DFT results

| compound | space group | case | theory | remark | result | measured |
|---|---|---|---|---|---|---|
| Ba2Zn2Al3 | C2/m | - | r2SCAN meta-GGA | - | distance to the convex hull 63 meV atom⁻¹; cohesive energy 2.77 eV/atom; total density of states (TDOS) at EF 0.59 per eV per atom; band-structure Sommerfeld coefficient γ_band 9.73 mJ/(mol K²); density 4.13 g/cm^3 | - |
| NbNi2 | Fmmm | - | PBEsol+DMFT | - | coefficient of the T-linear term in the electronic heat capacity 4.680 mJ/(mol K²) | - |
| CsCoF3 | C2/m | - | r2SCAN+U | - | isochoric heat capacity CV at T = 50 K 33.0 J/(mol K); isochoric heat capacity CV at T = 100 K 67.5 J/(mol K); isochoric heat capacity CV at T = 200 K 101.0 J/(mol K); isochoric heat capacity CV at T = 298 K 112.5 J/(mol K); isochoric heat capacity CV at T = 600 K 121.5 J/(mol K); isochoric heat capacity CV at T = 1000 K 123.5 J/(mol K) | - |
| V2W2S7Te | P3m1 | - | PBEsol+DMFT | - | coefficient of the T-linear term in the electronic heat capacity 36.77 mJ/(mol K²) | - |
| VTaCTe2 | P3m1 | on the lattice of VTaCSe2 | PBEsol+DMFT | - | coefficient of the T-linear term in the electronic heat capacity 4.175 mJ/(mol K²) | - |
| Cu2Au5Ga | I4/mmm | - | r2SCAN meta-GGA | - | distance to the convex hull 49 meV atom⁻¹; cohesive energy 3.51 eV/atom; total density of states (TDOS) at EF 0.29 per eV per atom; band-structure Sommerfeld coefficient γ_band 5.44 mJ/(mol K²); density 15.43 g/cm^3; formation energy E_f calculated with spin–orbit coupling (SOC) -0.051 eV/atom | - |
| ordered W0.5Mo0.5B | Amm2 | - | r2SCAN meta-GGA | - | distance to the convex hull 13 meV atom⁻¹; cohesive energy 6.94 eV/atom; total density of states (TDOS) at EF 0.40 per eV per atom; band-structure Sommerfeld coefficient γ_band 1.90 mJ/(mol K²); density 12.13 g/cm^3; formation energy E_f calculated with spin–orbit coupling (SOC) -0.432 eV/atom | - |
| IrOs2Te6 | Pnma | element: Te | r2SCAN, harmonic, at constant volume | - | isochoric heat capacity at 298 K from r2SCAN harmonic lattice dynamics 214.2 J/(mol K) | - |
| spinel NiRh2S4 | - | - | r2SCAN meta-GGA | - | vibrational entropy at 50 K 10.5 J/(mol K); vibrational entropy at 100 K 44.8 J/(mol K); vibrational entropy at 200 K 119.0 J/(mol K); vibrational entropy at 298 K 177.1 J/(mol K); vibrational entropy at 600 K 291.9 J/(mol K); vibrational entropy at 1000 K 379.4 J/(mol K) | - |
| MnIr5 | Cmmm | - | PBEsol+DMFT | - | coefficient of the T-linear term in the electronic heat capacity 27.378 mJ/(mol K²) | - |
| amorphous Sb45Te55 | - | - | r2SCAN+rVV10 | a learned potential made the glass | phonon entropy Sph (T = 300 K) 6.10 k_B per atom; ZPE 16.8 meV atom⁻¹ | - |
| Hf3Bi | Cmcm | - | r2SCAN meta-GGA | - | distance to the convex hull 21 meV atom⁻¹; cohesive energy 5.48 eV/atom; total density of states (TDOS) at EF 0.84 per eV per atom; band-structure Sommerfeld coefficient γ_band 7.92 mJ/(mol K²); density 13.45 g/cm^3; formation energy E_f calculated with spin–orbit coupling (SOC) -0.116 eV/atom | - |
| La6PdAu2C | P21/c | - | r2SCAN meta-GGA | - | distance to the convex hull 47 meV atom⁻¹; cohesive energy 4.78 eV/atom; total density of states (TDOS) at EF 0.94 per eV per atom; band-structure Sommerfeld coefficient γ_band 22.2 mJ/(mol K²); density 7.67 g/cm^3; formation energy E_f calculated with spin–orbit coupling (SOC) -0.578 eV/atom | - |
| YbZn2Sb2 | P-3m1 | - | r2SCAN+rVV10 | - | distance to the convex hull 0.0 meV atom⁻¹; cohesive energy 2.77 eV/atom; total density of states (TDOS) at EF 0.23 per eV per atom; band-structure Sommerfeld coefficient γ_band 2.75 mJ/(mol K²); density 7.40 g/cm^3; formation energy E_f calculated with spin–orbit coupling (SOC) -0.524 eV/atom | - |
| Ba2Pt4InGe3 | P-4m2 | - | r2SCAN meta-GGA | - | distance to the convex hull 67 meV atom⁻¹; cohesive energy 4.87 eV/atom; total density of states (TDOS) at EF 0.58 per eV per atom; band-structure Sommerfeld coefficient γ_band 13.7 mJ/(mol K²); density 10.66 g/cm^3; formation energy E_f calculated with spin–orbit coupling (SOC) -0.762 eV/atom | - |
| RhPdAs | - | (10-10) thin film, about 11 Å thick (on the ordered crystal's own axes) | PBEsol+DMFT | - | coefficient of the T-linear term in the electronic heat capacity 2.814 mJ/(mol K²) | - |
| Ca23ZnZr4O32 | Amm2 | element: Zn | a learned potential, harmonic, on a structure that the potential relaxed and DFT didn't | - | MLIP ratio of the top to the bottom of the first phonon gap (1 if gapless) 1; ZPE (MLIP) 59.1 meV atom⁻¹; MLIP vibrational entropy S_vib at 298 K 1158 J/(mol K); average vibrational frequency of Zn from a machine-learning potential 123 cm^-1; rms displacement of Zn along one axis at 298 K from a machine-learned potential 0.130 Å | - |
| CeGeOSe2 | P2_1/m | - | r2SCAN meta-GGA | - | distance to the convex hull 29 meV atom⁻¹; cohesive energy 4.95 eV/atom; total density of states (TDOS) at EF 0.76 per eV per atom; band-structure Sommerfeld coefficient γ_band 8.95 mJ/(mol K²); density 6.24 g/cm^3 | - |
| LaMn2Al3 | P6/mmm | - | r2SCAN meta-GGA | - | distance to the convex hull 0.0 meV atom⁻¹; cohesive energy 3.93 eV/atom; total density of states (TDOS) at EF 0.38 per eV per atom; band-structure Sommerfeld coefficient γ_band 5.46 mJ/(mol K²); density 4.80 g/cm^3 | - |
| Hf2Co3CuAl2 | P3m1 | - | r2SCAN meta-GGA | - | distance to the convex hull 130 meV atom⁻¹; cohesive energy 5.13 eV/atom; total density of states (TDOS) at EF 0.53 per eV per atom; band-structure Sommerfeld coefficient γ_band 10.00 mJ/(mol K²); density 9.27 g/cm^3; formation energy E_f calculated with spin–orbit coupling (SOC) -0.382 eV/atom | - |
| Sr2Bi | I4/mmm | - | r2SCAN+rVV10 | - | distance to the convex hull 25 meV atom⁻¹; cohesive energy 3.09 eV/atom; total density of states (TDOS) at EF 0.29 per eV per atom; band-structure Sommerfeld coefficient γ_band 2.07 mJ/(mol K²); density 5.49 g/cm^3; formation energy E_f calculated with spin–orbit coupling (SOC) -0.926 eV/atom | density 5.75 g/cm³ (La2Sb type, X-ray diffraction) |
| PtNiAuGa | P4mm | - | PBEsol+DMFT | - | coefficient of the T-linear term in the electronic heat capacity 3.992 mJ/(mol K²) | - |
| Cs2ZnBr4 | Pnma | - | r2SCAN+rVV10 | - | vibrational entropy at 50 K 101.5 J/(mol K); vibrational entropy at 100 K 193.2 J/(mol K); vibrational entropy at 200 K 303.1 J/(mol K); vibrational entropy at 298 K 371.0 J/(mol K); vibrational entropy at 600 K 491.4 J/(mol K); vibrational entropy at 1000 K 580.3 J/(mol K) | - |
| Ba2SnBr | C2/m | - | r2SCAN+rVV10 | - | distance to the convex hull 70 meV atom⁻¹; cohesive energy 3.76 eV/atom; total density of states (TDOS) at EF 0.08 per eV per atom; band-structure Sommerfeld coefficient γ_band 0.72 mJ/(mol K²); density 4.98 g/cm^3; formation energy E_f calculated with spin–orbit coupling (SOC) -1.411 eV/atom | - |
| Ba2CaWO6 | I4/m | - | r2SCAN meta-GGA | - | isochoric heat capacity CV at T = 50 K 54 J/(mol K); isochoric heat capacity CV at T = 100 K 109 J/(mol K); isochoric heat capacity CV at T = 200 K 172 J/(mol K); isochoric heat capacity CV at T = 298 K 204 J/(mol K); isochoric heat capacity CV at T = 600 K 235 J/(mol K); isochoric heat capacity CV at T = 1000 K 244 J/(mol K) | - |
| Ga2PtNiN | P4/mmm | at 10 GPa | PBEsol+DMFT | - | coefficient of the T-linear term in the electronic heat capacity 5.020 mJ/(mol K²) | - |
| AgPd4Sn | F-43m | on the lattice of AgCu4Sn | PBEsol+DMFT | - | coefficient of the T-linear term in the electronic heat capacity 6.816 mJ/(mol K²) | - |
| Nb3P | I-4 | - | r2SCAN meta-GGA | - | distance to the convex hull 28 meV atom⁻¹; cohesive energy 6.37 eV/atom; total density of states (TDOS) at EF 0.65 per eV per atom; band-structure Sommerfeld coefficient γ_band 6.12 mJ/(mol K²); density 7.80 g/cm^3 | Nb3P (P42/n): density 7.875 g/cm³ (X-ray) |
| NbPd(110) surface | P4/mmm | 11.8 Å film | PBEsol+DMFT | - | coefficient of the T-linear term in the electronic heat capacity 5.304 mJ/(mol K²) | - |
| GdFe2Ge2 | I4/mmm | - | r2SCAN meta-GGA | - | distance to the convex hull 0.0 meV atom⁻¹; cohesive energy 4.67 eV/atom; total density of states (TDOS) at EF 0.34 per eV per atom; band-structure Sommerfeld coefficient γ_band 4.00 mJ/(mol K²); density 8.14 g/cm^3 | - |
| Pt2Se3 | R-3m | - | r2SCAN+rVV10 | - | isochoric heat capacity CV at T = 50 K 36.0 J/(mol K); isochoric heat capacity CV at T = 100 K 81.0 J/(mol K); isochoric heat capacity CV at T = 200 K 110.5 J/(mol K); isochoric heat capacity CV at T = 298 K 118.0 J/(mol K); isochoric heat capacity CV at T = 600 K 123.0 J/(mol K); isochoric heat capacity CV at T = 1000 K 124.0 J/(mol K) | - |
| ScHf2Zr | Imm2 | - | r2SCAN meta-GGA | - | distance to the convex hull 17 meV atom⁻¹; cohesive energy 5.61 eV/atom; total density of states (TDOS) at EF 0.64 per eV per atom; band-structure Sommerfeld coefficient γ_band 6.00 mJ/(mol K²); density 8.92 g/cm^3; formation energy E_f calculated with spin–orbit coupling (SOC) -0.001 eV/atom | - |